At the r2SCAN level, Ba3Zn4In2 (C2/m) shows an electrons per atom (filled shells, Ba 5p) of 6.0, a band centre from the Fermi level (filled shells, Ba 5p) of -13.95 eV, an electrons per atom (filled shells, Zn 3d) of 10, a band centre from the Fermi level (filled shells, Zn 3d) of -7.22 eV, an electrons per atom (filled shells, In 5s) of 1.7 and a band centre from the Fermi level (filled shells, In 5s) of -5.19 eV.
According to r2SCAN, WMoCr14 (P4/mmm) has an electrons per atom (filled shells, W 5d) of 5.0, a band centre from the Fermi level (filled shells, W 5d) of -2.86 eV, an electrons per atom (filled shells, Mo 4d) of 5.3, a band centre from the Fermi level (filled shells, Mo 4d) of -2.85 eV, an electrons per atom (filled shells, Cr 3d) of 5.0 and a band centre from the Fermi level (filled shells, Cr 3d) of -2.50 eV.